DFT results

Task: estimate the r2SCAN+rVV10 result for Cs3Sc3NpSe8 [R-3m].
Answer: ⟨q_Bader⟩(Cs) 0.79 e, ⟨q_Bader⟩(Sc) 1.82 e, ⟨q_Bader⟩(Np) 1.89 e and ⟨q_Bader⟩(Se) -1.21 e

Q: What does r²SCAN give for GdIrSi [Pnma]?
A: The d ln M/d ln V is 0.04 and the bulk modulus is 139 GPa.

Q: What does r2SCAN+rVV10 give for TlCuSe [P4/nmm] (remark: without LO-TO splitting)?
A: The top zone-centre optical mode is 169 cm⁻¹.

Task: estimate the r2SCAN with HSE06 band edges result for S-site F in strontium trisulfide [P-421m] (site 4e at 0.18 0.68 0.47).
Answer: (+1/0) CTL above the VBM 0.45 eV, (+1/0) CTL below the CBM 2.14 eV, (0/-1) CTL above the VBM 0.92 eV and (0/-1) CTL below the CBM 1.66 eV

Task: estimate the r2SCAN with HSE06 band edges result for Pd2Si on In2AsP(001) (remark: this method failed a lab check: a barrier's change between two contacts on one III–V crystal; this method failed a lab check: a barrier's change between two nitrides or other such compounds on Si or Ge).
Answer: n-SBH -0.03 eV and p-SBH 0.78 eV

Q: What does HSE06 give for Co2PbRbBr8 [R-3]?
A: The computed bandgap energy is 0.21 eV.

Task: estimate the r²SCAN result for Si2BAs [I-42d] (at 600 K).
Answer: κ_L along a in a single 100 nm grain 15 W/m·K, b-axis lattice thermal conductivity of a single 100 nm grain 15 W/m·K and lattice thermal conductivity κ_L of an individual 100 nm crystallite along the c axis 13 W/m·K

Task: estimate the r2SCAN with HSE06's shift result for amorphous Ga40In32Zn28 oxide (remark: a learned potential made the glass).
Answer: refractive index at 633 nm 2.008

Q: What does r²SCAN give for Pt4Nd3 [R-3]?
A: The lightness (L*) is 77, the CIE 1976 a* coordinate is 2, the CIE 1976 b* coordinate is 3 and the C* (CIELAB color) is 4.

Task: estimate the r²SCAN result for Sc2RuPdC [P4/mmm].
Answer: lightness (L*) 70, CIE 1976 a* coordinate 6, CIE 1976 b* coordinate 4 and C* (CIELAB color) 7

Task: estimate the r2SCAN+rVV10 result for C3H5KN4O3S [P21/c].
Answer: nearest-neighbour C–H distance 1.08 angstrom, d_NN(N–N) 1.29 angstrom, nearest-neighbour C–N distance 1.32 angstrom, nearest-neighbour O–S distance 1.46 angstrom and nearest-neighbour K–O distance 2.66 angstrom

Task: estimate the r²SCAN result for SnCsAs [P63mc].
Answer: ρ_calc 5.00 g cm⁻³, E_compound − E_competing phases 18 meV atom⁻¹ and cohesive energy E_c 2.75 eV per atom

Q: What does G₀W₀@r2SCAN (with r2SCAN's spin-orbit coupling added) give for Bi3B5O12 [Pnma]?
A: The computed smallest direct gap from G0W0 with spin-orbit coupling is 5.21 eV and the computed energy difference between the lowest direct and fundamental quasiparticle gaps (G₀W₀ including spin–orbit coupling) is 0.07 eV.

Q: What does r2SCAN+rVV10 give for the (100) surface of Hg10GeTcSe4S8 [P1]?
A: The specific surface energy is 0.30 J m⁻².

Q: What does r²SCAN give for BiPd5As [P4/mmm]?
A: The bismuth electric field gradient (V_zz) is 11.1 ×10²¹ V/m², the asymmetry parameter of the electric field gradient at Bi is 0.00, the unsigned quadrupole coupling constant (QCC) of Bi is 113 MHz, the highest Bi NQR frequency is 18.9 MHz, the arsenic electric field gradient (V_zz) is 1.85 ×10²¹ V/m² and the asymmetry parameter of the electric field gradient at As is 0.00.

Q: What does r²SCAN give for the monoclinic barium orthotitanate(010) surface?
A: The valence band maximum below the vacuum level is 4.54 eV.

Q: What does PET-MAD-S 1.6 (machine-learned potential) give for K2HfPoO6 [Fm-3m]?
A: The G_VRH is 103.5 GPa, the Hill Young's modulus E_H is 254.7 GPa, the C11 is 368.4 GPa, the C12 is 52.53 GPa, the C44 is 77.45 GPa and the ν_VRH is 0.231.

Task: estimate the r²SCAN result for beta-SrGeP2O8.
Answer: electron effective mass 0.66 m_0

Task: estimate the r²SCAN result for ordered Hf0.5Ti0.5O2 [P-1].
Answer: one-dimensional rms displacement of Hf atoms at 298 K 0.059 angstrom, one-dimensional rms displacement of Ti atoms at 298 K 0.062 angstrom and one-dimensional rms displacement of O atoms at 298 K 0.075 angstrom

Q: What does r2SCAN+U give for W8LaO24 [I4/mmm]?
A: The ρ_calc is 7.39 g cm⁻³.

Q: What does HSE06 give for the XPS In 3d5/2 signal of AlInZnO4 [Cmcm]?
A: The E_B measured from E_VBM is 439.76 eV.

Q: What does r²SCAN give for Sc2CoGeSi [C2/m]?
A: The density of electronic states at ε_F is 0.54 per eV per atom.

Task: estimate the r²SCAN result for Ti3N [Cmmm] (on the lattice of Ti3O) (remark: without LO-TO splitting).
Answer: top zone-centre optical mode 706 cm⁻¹

Task: estimate the r²SCAN result for SnInAgSe4 [I-4].
Answer: powder SHG coefficient 62.4 pm/V, maximum second-order NLO coefficient d for co-polarized fundamental and SH waves 85.3 pm/V and Miller's delta 0.193 pm/V

Q: What does r²SCAN give for the Sn2Ni2Li(10-10) surface [P-3m1] (no spin)?
A: The work function is 3.50 eV.

Task: estimate the r²SCAN result for Cu5Pd2Fe [Pbam].
Answer: Fe-3d N(E_F) per eV per Fe atom 1.33, Pd-4d N(E_F) per eV per Pd atom 0.19 and Cu-3d N(E_F) per eV per Cu atom 0.12

Task: estimate the r2SCAN + SOC result for electron carriers in Zr3La4O12 [P-1].
Answer: peak relaxation-time-normalized power factor at room temperature 8.9 ×10¹⁰ W/(m K² s), peak relaxation-time-normalized power factor at 600 K 15 ×10¹⁰ W/(m K² s) and peak relaxation-time-normalized power factor at 900 K 17 ×10¹⁰ W/(m K² s)

Task: estimate the r²SCAN result for Mg2CoTa2O8 [C2/c].
Answer: incompressibility 157 GPa

Task: estimate the BEEF-vdW result for ScCr6Ge6 [P6/mmm].
Answer: average DOS within approximately ±0.4 eV of the Fermi level 0.796 states/eV per atom

Task: estimate the r2SCAN+rVV10 result for Lu2CBr2 [P-3m1].
Answer: computed lowest direct bandgap 1.30 eV

Q: What does r2SCAN+rVV10 give for Ta2SrKO6 [P4/mmm]?
A: The Young's modulus is 298 GPa.

Task: estimate the r²SCAN result for Pd2Ni2TiZrHfAs4 [Pm].
Answer: unsigned quadrupole coupling constant (QCC) of Zr 20.8 MHz, highest Zr NQR frequency 5.63 MHz, titanium electric field gradient (V_zz) -1.56 ×10²¹ V/m², asymmetry parameter of the electric field gradient at Ti 0.71, unsigned quadrupole coupling constant (QCC) of Ti 9.32 MHz and highest Ti NQR frequency 1.89 MHz